* GaS(0001) contacted by Pt3Ge(101): r²SCAN+rVV10 with HSE06 band edges (remark: this method failed a lab check: a barrier's change between two metals on one substrate) φ_Bn 0.64 eV, φ_Bp 1.63 eV
* AgSnGaF6 (P3): DFT-LDA (remark: doubtful) direction-averaged hole mass m_h (harmonic mean) 3.944 m0
* ScGaH4F2 (I4/mmm): EV93 calculated band-gap energy 2.35 eV
* FePtNi (C2): r2SCAN meta-GGA volume per atom 12.8 Å^3/atom
* Fe3Al4 (C2/m): r2SCAN meta-GGA average volume of iron atoms by Bader partitioning 19.4 Å^3, average volume of aluminum atoms by Bader partitioning 9.0 Å^3
* CaMg(AsO4)F (C2/c), V_As center: HSE06 hybrid DFT (remark: further charges may be stable) (-1/-3) level relative to the valence band maximum 4.27 eV, (-1/-3) level's depth below the conduction band minimum 2.05 eV, (-3/-5) level relative to the valence band maximum 5.53 eV, (-3/-5) level's depth below the conduction band minimum 0.78 eV
* HfPt3Pd4 (Immm), (0 1 0) facet, 6.0 Å film: HSE06 hybrid DFT (remark: doubtful: it includes the strain energy of another functional's geometry) surface energy 1.94 J m⁻²
* FeBAs2O6 (C2/c), at 300 K: r²SCAN+U+rVV10 κ_ph ∥ a 1.8 W/m·K, κ_lat (b axis) 2.4 W/m·K, lattice thermal conductivity along the c axis 6.0 W/m·K
* Pd3Bi2S2 (C2/m): HSE06 + spin-orbit coupling Seebeck coefficient S (undoped, DOS scattering, 300 K) -10 uV/K, Seebeck coefficient S (undoped, DOS scattering, 600 K) -13 uV/K, Seebeck coefficient S (undoped, DOS scattering, 900 K) -13 uV/K
* K6OTe2 (Fm-3m): SevenNet-l3i5 (machine-learned potential) isotropic aggregate V_P 2.981 km/s, polycrystalline shear wave velocity 1.696 km/s, Θ_D (elastic) 172.8 K
* EuVO3Cl (P21/c): r2SCAN meta-GGA μ_0M 0.91 T, degree of spin polarisation at the Fermi energy 100 %
* Fe3GaO6 (R32): r²SCAN+U max. atomic moment 3.95 μB, μ_0M 0.00 T, E(lowest non-FM order) − E(FM) -240 meV per magnetic atom